r2SCAN predicts that the (001) surface of BaPdGe3 [I4mm] (ending in Ba over Ge) has an E_vac − E_F of 2.06 eV. r2SCAN gives the (101) face of intermetallic BaSr4Zn [P4/mmm] (11.6 Å slab) an E_vac − E_F of 2.51 eV. r2SCAN gives the (110) surface of WRhPt [Imm2] (8.9 Å film) an E_vac − E_F of 5.14 eV. r2SCAN predicts that the (110) face of intermetallic CaLaZnIn [F-43m] (10.7 Å slab) has an E_vac − E_F of 3.32 eV. PBEsol gives the (100) surface of Sr2Au3Bi [P21/m] an E_vac − E_F of 2.50 eV. r2SCAN predicts that the (111) face of cubic Laves phase Co2Y [Fd-3m] has an E_vac − E_F of 2.60 eV. r2SCAN predicts that the (110) surface of WPd8 [I4/mmm] has an E_vac − E_F of 4.75 eV. PBEsol gives the (010) face of Sc3AsSe2 [C2/m] (5.7 Å slab) an E_vac − E_F of 3.62 eV. r2SCAN gives the (20-21) face of scandium ruthenium phosphide (ScRu6P4) [P-6m2] (terminated by P over 2 P) an E_vac − E_F of 4.60 eV. r2SCAN gives the (110) face of titanium zinc carbide (Ti3Zn3C) [Fd-3m] an E_vac − E_F of 3.90 eV. r2SCAN predicts that the (110) face of intermetallic Fe6Ga [C2/m] has an E_vac − E_F of 4.29 eV. WC predicts that the (100) face of intermetallic Co3PdNi3 [I4mm] (6.3 Å slab) has an E_vac − E_F of 4.41 eV. r2SCAN predicts that the (10-10) surface of Sc2Fe3Al [P63/mmc] (ending in Sc2Fe over 2 Fe) has an E_vac − E_F of 3.61 eV. r2SCAN gives the (11-20) face of platinum palladium germanide (Pt2PdGe4) [R-3m] (7.9 Å slab) an E_vac − E_F of 4.77 eV. r2SCAN gives the (001) face of lanthanum iridium gallium silicide (LaIr2GaSi) [P4/nmm] (terminated by La over Ir) an E_vac − E_F of 2.09 eV. r2SCAN+rVV10 predicts that the (001) face of terbium iridium bromide (Tb6IrBr10) [P-1] (terminated by Br over Br and Br) has an E_vac − E_F of 3.83 eV. r2SCAN gives the (110) surface of V5CrSi2 [P-4m2] (ending in 2 V over VCr) an E_vac − E_F of 3.70 eV. BLYP predicts that the (100) face of zirconium titanium vanadium carbide (ZrTi3V2C6) [C2/m] (13.7 Å slab) has an E_vac − E_F of 3.66 eV. r2SCAN predicts that the (111) surface of Rb2PtCd [Cmcm] has an E_vac − E_F of 1.96 eV. HSE06 gives the (010) surface of CaCuIn2 [Cmcm] (10.6 Å film) an E_vac − E_F of 2.90 eV. PBEsol gives the (10-11) surface of Au6Zn8Ga [R-3] (11.9 Å film) (remark: doubtful: the cells may differ in a second way, such as a distortion that only some of them made, so their differences needn't come from the stated change) an E_vac − E_F of 4.75 eV.